{"formula": "CaLa2Ga3", "sg": "P4/mmm", "case": "under uniaxial strain of +2.4% in the [001] direction", "xc": "DFT-HSE06", "N(E) within ~0.2 eV of EF [states/eV per atom]": 0.585}
{"formula": "Hf6O", "sg": "P-31m", "case": "at the lattice parameters of Ti6O", "xc": "DFT-HSE06", "N(E) within ~0.2 eV of EF [states/eV per atom]": 0.309}
{"formula": "MgHf3Zn4", "sg": "Pmmm", "xc": "DFT-r2SCAN", "D(EF) with spin-orbit interaction [per eV per atom]": 0.51, "cohesive energy with SOC [eV per atom]": 3.40}
{"formula": "Cs2TlPdF6", "sg": "Fm-3m", "xc": "DFT-r2SCAN", "formation energy [eV per atom]": -2.26}
{"formula": "Sr2CuO2Br", "sg": "R-3m", "xc": "DFT-r2SCAN", "E_hull [meV per atom]": 0.0, "E_coh [eV per atom]": 4.70, "D_calc [g/cm^3]": 4.36}
{"formula": "MgNi4Ga3", "sg": "Im-3m", "xc": "DFT-r2SCAN", "total magnetic moment per atom [μB per atom]": 0.00}
{"formula": "Li7TcO6", "sg": "R3", "xc": "DFT-r2SCAN", "average volume per atom [A^3/atom]": 8.9}
{"formula": "KTaOBr4", "sg": "C2", "xc": "r2SCAN+rVV10 shifted to the HSE06 gap", "absorption threshold for vertical transitions at α = 1 μm⁻¹ [eV]": 3.35, "calculated absorption onset energy minus bandgap [eV]": 0.11, "absorption threshold for vertical transitions at α = 10 μm⁻¹ [eV]": 3.53, "α at 589 nm (direct transitions only) [per μm]": 0.00, "ideal solar cell efficiency for a 0.5 μm thick absorber with direct absorption only [%]": 2.0}
{"formula": "In4HgSeTe2", "sg": "P2/m", "case": "under 1 GPa pressure", "xc": "PET-MAD-S 1.6 (machine-learned potential)", "average volume per atom [A^3/atom]": 27.5}
{"formula": "CaMgAg", "sg": "Pnma", "xc": "DFT-r2SCAN", "plasma energy ħω_p along a [eV]": 4.7, "plasma frequency along the b axis [eV]": 5.2, "c-axis plasma frequency [eV]": 4.3}
{"formula": "Ti6Ir7Al16", "sg": "Fm-3m", "case": "Na_{Ti}, sublattice concentration 1/6", "xc": "DFT-r2SCAN", "N(E) within ~0.4 eV of EF [states/eV per atom]": 0.531}
{"formula": "AcAlSeO6", "sg": "P312", "xc": "r2SCAN shifted to the HSE06 gap", "absorption threshold for vertical transitions at α = 1 μm⁻¹ [eV]": 5.19, "calculated absorption onset energy minus bandgap [eV]": 0.63, "absorption threshold for vertical transitions at α = 10 μm⁻¹ [eV]": 5.54, "α at 589 nm (direct transitions only) [per μm]": 0.00, "ideal solar cell efficiency for a 0.5 μm thick absorber with direct absorption only [%]": 0.0}
{"formula": "La6N5", "sg": "C2/m", "xc": "DFT-r2SCAN", "calculated band gap Eg [eV]": 0.00}
{"formula": "K2UO2Br4", "sg": "C2/m", "xc": "r2SCAN+rVV10", "average atomic basin volume of potassium from Bader analysis [Å³]": 22.2, "average atomic basin volume of uranium from Bader analysis [Å³]": 16.9, "average atomic basin volume of oxygen from Bader analysis [Å³]": 18.8, "average atomic basin volume of bromine from Bader analysis [Å³]": 38.4}
{"formula": "Ta2CoAl3", "sg": "R-3m", "case": "+1% [11-20] uniaxial strain, lateral dimensions fixed", "xc": "TM", "N(E) within ~0.2 eV of EF [states/eV per atom]": 0.788, "strain energy Es [meV per atom]": 1.501, "applied uniaxial stress (σ > 0 for tension) [GPa]": 3.336}
{"formula": "C7H7BrO", "sg": "P21", "xc": "r2SCAN+rVV10", "⟨q_Bader⟩(C) [e]": 0.04, "⟨q_Bader⟩(H) [e]": 0.14, "⟨q_Bader⟩(O) [e]": -1.19, "⟨q_Bader⟩(Br) [e]": -0.10}